Calculated properties

LDA run on LiCuAg2Cl4 (space group Pmm2) finished: volume of the conventional unit cell (8 atoms) = 170.4 Å³, volume per atom = 21.31 Å³
r²SCAN run on MgSi₂B₁₂ (space group Pnma) finished: volume of the conventional unit cell (60 atoms) = 563.4 Å³